First-principles data

formula & space group & theory & net spin moment (with spin-orbit coupling) [μB per formula unit] \\
\hline
Ca4GeSb & C2/c & r²SCAN & 0.32 \\
MgV4Ir5 & P4/mmm & r²SCAN & 1.74 \\
GaIrRhV & I-4m2 & r²SCAN & 0.51 \\
Sr5Pa5O18 & P-1 & r²SCAN & 0.44 \\
Sn4Mg4La3 & Immm & r²SCAN & 0.87 \\
NbNi14Sn & P4/mmm & r²SCAN & 6.12 \\
TaI2Br5 & I4mm & r2SCAN+rVV10 & 0.21 \\